r2SCAN+U predicts that Ca3V5O12 (C2/c) has an energy above hull of 0.0 meV/atom and a density of 3.93 g/cm³.
r2SCAN+U predicts that Cs$_{3}$Sr$_{2}$UO$_{6}$ (C2/m) has an energy above hull of 0.0 meV/atom and a density of 6.21 g/cm³.
r2SCAN+rVV10 gives RbSnBrCl$_{2}$ (P2$_{1}$/m) an energy above hull of 12 meV/atom, a cohesive energy of 3.24 eV/atom, a density of 3.62 g/cm³ and a formation energy with spin-orbit coupling of -1.559 eV/atom.
r2SCAN+rVV10 predicts that PdTe2O5 (C2/c) has an energy above hull of 72 meV/atom, a cohesive energy of 3.88 eV/atom, a density of 6.30 g/cm³ and a formation energy with spin-orbit coupling of -0.908 eV/atom.
r2SCAN meta-GGA gives KTP-type KSnO(AsO$_{4}$) an energy above hull of 0.0 meV/atom, a cohesive energy of 4.43 eV/atom, a density of 4.18 g/cm³ and a formation energy with spin-orbit coupling of -1.776 eV/atom.
r2SCAN meta-GGA predicts that Ca8H2As4O (I4/mmm) has an energy above hull of 16 meV/atom, a cohesive energy of 3.88 eV/atom and a density of 3.32 g/cm³.
r2SCAN+rVV10 gives RbAgNpBr6 (P-31c) an energy above hull of 37 meV/atom, a cohesive energy of 3.43 eV/atom, a density of 4.50 g/cm³ and a formation energy with spin-orbit coupling of -1.443 eV/atom.
r2SCAN+U+rVV10 gives TlMgVBr$_{6}$ (C2) an energy above hull of 40 meV/atom, a density of 4.51 g/cm³ and a formation energy with spin-orbit coupling of -1.194 eV/atom.
r2SCAN+rVV10 predicts that C$_{12}$H$_{12}$BiI$_{3}$N$_{2}$ (P-1) has an energy above hull of 170 meV/atom, a cohesive energy of 4.66 eV/atom, a density of 2.98 g/cm³ and a formation energy with spin-orbit coupling of -0.084 eV/atom.
r2SCAN meta-GGA gives CaTa$_{2}$O$_{6}$ (Fm-3m) an energy above hull of 119 meV/atom, a cohesive energy of 7.07 eV/atom, a density of 6.80 g/cm³ and a formation energy with spin-orbit coupling of -3.169 eV/atom.
r2SCAN+rVV10 gives BaSr2Al2As4 (C2/m) an energy above hull of 112 meV/atom, a cohesive energy of 3.94 eV/atom and a density of 4.22 g/cm³.
In the lab, KNiF3 (Pm-3m) shows a density of 3.99 g/cm³ (perovskite). r2SCAN+U gives perovskite KNiF3 (Pm-3m) an energy above hull of 0.0 meV/atom and a density of 3.97 g/cm³.